Simulation summary

Calculations on monoclinic BaAgS₂O₈ (C2/m) with r2SCAN yield a net magnetic moment of 0.00 μB/formula unit. Calculations on CdSeO3 (P21/c) with r2SCAN yield a net magnetic moment of 0.00 μB/formula unit. Calculations on orthorhombic AuSi (Pnma) with r2SCAN yield a net magnetic moment of 0.00 μB/formula unit. With r2SCAN+rVV10, we obtain for hexagonal Pt₃AgCsSe₄ (P6/mmm) a net magnetic moment of 0.00 μB/formula unit. With r2SCAN, we obtain for trigonal LiSiC (P3̄m1) a net magnetic moment of 0.00 μB/formula unit. Calculations on rhombohedral Sn₂Rb₂O₃ (R3̄m) with HSE06 yield a net magnetic moment of 0.00 μB/formula unit. Calculations on CsFeSb (P4/nmm) with TASK yield a net magnetic moment of 0.00 μB/formula unit. With r2SCAN, we obtain for orthorhombic FeWSi (Ama2) a net magnetic moment of 0.00 μB/formula unit. Calculations on tetragonal AlCo₂Pt (I4̄m2) with PBEsol (remark: another spin order may be lower) yield a net magnetic moment of 2.72 μB/formula unit. With PBEsol, we obtain for monoclinic Cu₂PbSr₃O₆ (C2) a net magnetic moment of 0.01 μB/formula unit. Calculations on tetragonal In₄Au₄Sr (P4/nbm) with r2SCAN yield a net magnetic moment of 0.00 μB/formula unit. Calculations on 1:2 ordered perovskite barium calcium niobate with r2SCAN yield a net magnetic moment of 0.00 μB/formula unit. With vdW-DF2, we obtain for hexagonal AlCo₆Rh (P6̄m2) (remark: another spin order may be lower) a net magnetic moment of 9.08 μB/formula unit. With PBEsol, we obtain for rhombohedral SmNaTe₂ (R3̄m) (remark: other calculations of this phase find no net moment) a net magnetic moment of 5.03 μB/formula unit. With r2SCAN+rVV10, we obtain for trigonal YGd₂HO₃ClF (P3̄m1) a net magnetic moment of 0.00 μB/formula unit. With r2SCAN, we obtain for rhombohedral Sn₃Te₄ (R3̄m) a net magnetic moment of 0.00 μB/formula unit. Calculations on hexagonal GaMg₂ (P6̄2c) with PBE yield a net magnetic moment of 0.00 μB/formula unit. With r2SCAN, we obtain for Ti2FeCu2 (I4/mmm) a net magnetic moment of 0.2 μB/formula unit. Calculations on trigonal Mn₂PI (P3m1) with r2SCAN (remark: not the ground state) yield a net magnetic moment of 9.57 μB/formula unit. With r2SCAN, we obtain for cubic SFMO a net magnetic moment of 4.0 μB/formula unit. Calculations on orthorhombic IrTh₂H₃O₂ (Immm) with r2SCAN+rVV10 yield a net magnetic moment of 0.00 μB/formula unit. Calculations on orthorhombic Cu₂SiTe₂Se (Cmc2₁) with r2SCAN yield a net magnetic moment of 0.00 μB/formula unit. Calculations on (C2H3N3)2(I2) (P-1) with r2SCAN+D4 yield a net magnetic moment of 0.00 μB/formula unit. Calculations on Li3ScBi2 (Pn-3m) with r2SCAN+rVV10 yield a net magnetic moment of 0.00 μB/formula unit. With r2SCAN, we obtain for tetragonal OsCoSr₂O₆ a net magnetic moment of 0.00 μB/formula unit. With PBEsol+SOC, we obtain for rhombohedral AuCu₂Fe (R3̄m) (remark: another spin order may be lower) a net magnetic moment of 2.68 μB/formula unit. Calculations on tetragonal InPd₂Gd₂ (P4/mbm) with r2SCAN yield a net magnetic moment of 0.00 μB/formula unit. With r2SCAN, we obtain for cubic CoHf₂₆ (I23) a net magnetic moment of 0.00 μB/formula unit. With LDA, we obtain for tetragonal distrontium iridium tetroxide (P4/mmm) a net magnetic moment of 0.00 μB/formula unit. Calculations on rhombohedral Fe₃Cd₂Si (R3̄m) with PBEsol (remark: another spin order may be lower) yield a net magnetic moment of 5.82 μB/formula unit. Calculations on trigonal In₃CuTe₅ (P3m1) with r2SCAN+rVV10 yield a net magnetic moment of 0.00 μB/formula unit. With r2SCAN+U, we obtain for CrF2 (C2/c) a net magnetic moment of 0.00 μB/formula unit.